DFT results

compound; space group; theory; remark; magnetic moment per atom [μ_B/atom]; observed
NbCrPt5; Cm, #8; r²SCAN; -; 0.00; -
Ti2Nb3C; C2, #5; r²SCAN; -; 0.00; -
MgCoSn; P4/nmm, #129; vdW-DF-cx+SOC; -; 0.04; -
CaGd2ThAs4; I4/mmm, #139; r²SCAN; -; 0.00; -
rock-salt lead telluride; -; HSE06+D3; -; 0.00; -
NaLiPuCl5; C2/c; r²SCAN+U; -; 0.62; -
ZnAl2Ge3Te3; C2/m, #12; r²SCAN; -; 0.00; -
LiSrHg2F8; P-1, #2; r²SCAN; -; 0.08; -
Ag3VO4 (silver orthovanadate); P213, #198; r²SCAN; -; 0.00; -
Li3SmAt6; C2/m; r²SCAN+rVV10; 4f moments left out; 0.00; -
Sr2MnWO6; P21/c, #14; r²SCAN; not the ground state; 0.50; -
Gd16Ir4In4O; F-43m, #216; r²SCAN; -; 0.61; -
AgPdO2; Pmna; r²SCAN; -; 0.00; -
Zn2Ge3O8; P4332, #212; HSE; -; 0.00; -
BaSr2InN; P4/mmm, #123; r²SCAN+rVV10; -; 0.00; -
Sc2SnS4; Fd-3m, #227; HSE; -; 0.00; -
Cs6ScS4; P63mc; r²SCAN+rVV10; -; 0.00; -
Heusler TiCo2Al; -; BLYP; -; 0.25; saturation moment per atom = 0.175 μB (L2_1)
HBO2; Iba2; r²SCAN+rVV10; -; 0.00; -
Ti8N5; P-4m2, #115; r²SCAN; -; 0.00; -
V3O2(BO3); P21212, #18; r²SCAN+U; -; 0.00; -
Ti3Ir2Ga; P4/mmm; r²SCAN; -; 0.00; -
CrTaO4 (chromium tantalate); P2/c, #13; r²SCAN+U; -; 0.00; -
Na6VBr8; Fm-3m, #225; r²SCAN+U+rVV10; -; 0.20; -